barium lanthanum oxide (Ba3La4O9) (R3, No. 146)
functional: r²SCAN
elastic constant C11: 147 GPa
elastic constant C12: 81.7 GPa
elastic constant C13: 58.7 GPa
elastic constant C33: 154 GPa
elastic constant C44: 23.5 GPa
elastic constant C14: 1.4 GPa

sodium neptunium chloride (NaNp2Cl8) (C2/m, No. 12)
functional: r2SCAN+U
calculated smallest direct band-gap energy E_g,dir: 0.15 eV
bandgap calculated with spin–orbit coupling (SOC): 0.07 eV

francium rubidium tantalum oxide (FrRb2TaO4) (I-42m, No. 121), -2% biaxial strain parallel to (001)
functional: r²SCAN
lattice parameter a: 6.691 Å
cell parameter along the c axis: 8.502 Å
mass density: 5.574 g/cm³
mean NN distance: 2.264 Å
d_min(Rb–first shell): 2.729 Å
maximum distance from Rb to its first-shell neighbors: 2.729 Å

titanium vanadium oxide (TiVO3) (R-3, No. 148)
functional: hybrid HSE06, quasi-harmonic to first order
HSE06 direction-averaged linear CTE at 300 K: 6.4 10⁻⁶/K
average linear CTE (300–1000 K, HSE06): 7.8 10⁻⁶/K
Grüneisen γ (300 K, HSE06): 1.17
isochoric temperature derivative of pressure at 300 K from the HSE06 hybrid functional: 3.46 MPa/K

CsCoAmSe3 (Cmcm)
functional: r2SCAN+rVV10
bandgap calculated with spin–orbit coupling (SOC): 0.00 eV

Ga2TeSe4 (I4/m, No. 87), As substituting for Se (AsSe)
functional: r2SCAN+rVV10 with HSE06 band edges
number of unpaired electrons (q = +1): 0.00
number of unpaired electrons (q = 0): 1
number of unpaired electrons (q = -1): 0.00

V-Co-Pt compound V2Co2Pt (P4/mbm, No. 127)
functional: r²SCAN
d(log moment)/d(log volume): 6.20
bulk modulus (K): 235 GPa

Hf-Zr-Cu-Ga compound HfZrCu2Ga2 (P-6m2, No. 187)
functional: r²SCAN
optical dielectric constant (real part, 633 nm): 0.04
imaginary relative permittivity (2nk) at 633 nm: 19

Fe-Cu-Ga compound FeCu2Ga4 (I4/mmm, No. 139)
functional: SG4
density of states within about 0.2 eV of the Fermi energy: 0.462 states/eV per atom

magnesium palladium arsenide (Mg2Pd8As) (P4/mmm, No. 123)
functional: r²SCAN
Fermi-level DOS projected onto Pd 4d orbitals (per eV per Pd atom): 0.42
Fermi-level DOS projected onto As 4s orbitals (per eV per As atom): 0.076
Fermi-level DOS projected onto As 4p orbitals (per eV per As atom): 0.35

LiNbO3-type ZnGeO3 (R3c), -2% uniaxial strain along [11-20]
functional: r²SCAN
min. optical phonon freq. at Γ (imag. as negative): 127.9 cm^-1
average high-frequency dielectric constant: 4.258
static refractive index n(0) averaged over directions: 2.063

ZrSnS4 (C2/m)
functional: r2SCAN+D3(BJ)
volume: 23.0 A^3/atom

Y-Pd-Al compound Y6Pd13Al4 (Im-3m, No. 229)
functional: r²SCAN
reflectivity at 450 nm: 46 %
reflectivity at 550 nm: 48 %
reflectivity at 633 nm: 56 %
reflectivity at 650 nm: 57 %

rubidium sodium silicide (Rb7NaSi8) (Pa-3, No. 205)
functional: r²SCAN
calculated bandgap: 2.07 eV

Ag2Mo2O7 (P-1), O vacancy, site 2i at 0.17 0.05 0.67
functional: r2SCAN with HSE06 band edges
remark: further charges may be stable
emission linewidth at 300 K for hole capture by the +1 charge state: 0.61 eV

lanthanum hafnium oxide (La2HfO5) (Pnma, No. 62)
functional: r²SCAN
average second-order on-site IFC of La atoms: 188 N/m
average second-order on-site IFC of Hf atoms: 497 N/m
average second-order on-site IFC of O atoms: 168 N/m